First-principles data

At the DFT (r2SCAN) level, Ni15ZnSi4 (nickel zinc silicide) in P4/mmm shows a Ni 3d PDOS per atom integrated over occupied states of 8.9, a centre of gravity of the occupied Ni 3d states with respect to the Fermi energy of -2.15 eV, a Zn 3d PDOS per atom integrated over occupied states of 10, a centre of gravity of the occupied Zn 3d states with respect to the Fermi energy of -7.21 eV, a Si 3p PDOS per atom integrated over occupied states of 3.0 and a centre of gravity of the occupied Si 3p states with respect to the Fermi energy of -5.11 eV.
According to DFT (r2SCAN), Ti3Mo2In intermetallic in P4/mmm has a Ti 3d PDOS per atom integrated over occupied states of 2.8, a centre of gravity of the occupied Ti 3d states with respect to the Fermi energy of -1.45 eV, a Mo 4d PDOS per atom integrated over occupied states of 5.5, a centre of gravity of the occupied Mo 4d states with respect to the Fermi energy of -1.67 eV, an In 5s PDOS per atom integrated over occupied states of 1.1 and a centre of gravity of the occupied In 5s states with respect to the Fermi energy of -5.99 eV.
At the DFT (r2SCAN) level, La2Fe5Co12 intermetallic in R-3m shows a Co 3d PDOS per atom integrated over occupied states of 7.7 and a centre of gravity of the occupied Co 3d states with respect to the Fermi energy of -2.66 eV.
According to DFT (r2SCAN), Ba3Rh2Hg2 intermetallic in C2/m has a Ba 5p PDOS per atom integrated over occupied states of 6.0, a centre of gravity of the occupied Ba 5p states with respect to the Fermi energy of -13.93 eV, a Rh 4d PDOS per atom integrated over occupied states of 8.7, a centre of gravity of the occupied Rh 4d states with respect to the Fermi energy of -1.96 eV, a Hg 5d PDOS per atom integrated over occupied states of 10 and a centre of gravity of the occupied Hg 5d states with respect to the Fermi energy of -7.59 eV.
At the r²SCAN+rVV10 level, C17H18O3 in Cc shows a C 2p PDOS per atom integrated over occupied states of 2.8, an occupied C 2p band centre relative to the VBM of -4.64 eV, a H 1s PDOS per atom integrated over occupied states of 0.7, an occupied H 1s band centre relative to the VBM of -5.42 eV, an O 2p PDOS per atom integrated over occupied states of 4.5 and an occupied O 2p band centre relative to the VBM of -3.63 eV.
At the r²SCAN+rVV10 level, ZrGeSeS3 in Cmc21 shows a Zr 4d PDOS per atom integrated over occupied states of 2.8, a Ge 4s PDOS per atom integrated over occupied states of 1.5, an occupied Ge 4s band centre relative to the VBM of -8.17 eV, a Ge 4p PDOS per atom integrated over occupied states of 2.2, a Se 4p PDOS per atom integrated over occupied states of 4.5 and an occupied Se 4p band centre relative to the VBM of -2.70 eV.
According to DFT (r2SCAN), Ca3AlO (calcium aluminum oxide) in Pm-3m has an Al 3p PDOS per atom integrated over occupied states of 3.5, a centre of gravity of the occupied Al 3p states with respect to the Fermi energy of -0.87 eV, an O 2p PDOS per atom integrated over occupied states of 5.4 and a centre of gravity of the occupied O 2p states with respect to the Fermi energy of -4.49 eV.
According to DFT (r2SCAN), Ni5As (nickel arsenide) in Cmmm has a Ni 3d PDOS per atom integrated over occupied states of 8.8, a centre of gravity of the occupied Ni 3d states with respect to the Fermi energy of -2.17 eV, an As 4s PDOS per atom integrated over occupied states of 1.7, a centre of gravity of the occupied As 4s states with respect to the Fermi energy of -12.73 eV, an As 4p PDOS per atom integrated over occupied states of 3.8 and a centre of gravity of the occupied As 4p states with respect to the Fermi energy of -5.83 eV.
According to r²SCAN+rVV10, C17H10ClF4N3 in P-1 has a Cl 3p PDOS per atom integrated over occupied states of 5.1, an occupied Cl 3p band centre relative to the VBM of -3.26 eV, a F 2p PDOS per atom integrated over occupied states of 5.2 and an occupied F 2p band centre relative to the VBM of -6.51 eV.
At the r²SCAN+rVV10 level, C5H16CdCl2O9P2 in P-1 shows a P 3p PDOS per atom integrated over occupied states of 1.3, an occupied P 3p band centre relative to the VBM of -5.30 eV, an O 2p PDOS per atom integrated over occupied states of 5.0, an occupied O 2p band centre relative to the VBM of -3.00 eV, a Cl 3p PDOS per atom integrated over occupied states of 5.1 and an occupied Cl 3p band centre relative to the VBM of -2.18 eV.
According to DFT (r2SCAN), K3Na2InO4 (potassium sodium indium oxide) in P21/c has an O 2p PDOS per atom integrated over occupied states of 5.2 and an occupied O 2p band centre relative to the VBM of -0.73 eV.
At the DFT (r2SCAN) level, LaScNi2Si4 (lanthanum scandium nickel silicide) in Amm2 shows a Ni 3d PDOS per atom integrated over occupied states of 8.9, a centre of gravity of the occupied Ni 3d states with respect to the Fermi energy of -2.63 eV, a Si 3p PDOS per atom integrated over occupied states of 3.0 and a centre of gravity of the occupied Si 3p states with respect to the Fermi energy of -3.74 eV.